Simulation summary

PBEsol + spin-orbit coupling predicts that LaMg2Sb2 (lanthanum magnesium antimonide) (P-3m1) has a phonon energy below which half of the resistivity at 77 K lies of 7.7 meV. r2SCAN predicts that TmCu2Ge2 (thulium copper germanide) (I4/mmm) has a phonon energy below which half of the resistivity at 77 K lies of 10 meV. PBEsol predicts that Pd5Al (Pnma) has a phonon energy below which half of the resistivity at 77 K lies of 14 meV. PBEsol + spin-orbit coupling predicts that ThPtIn (P-62m) has a phonon energy below which half of the resistivity at 77 K lies of 9.0 meV.